* trogtalite (cobalt diselenide): GGA-PBEsol bulk modulus B_0 130 GPa
* AlHgLaTe4 in I222: HSE calculated energy gap 1.12 eV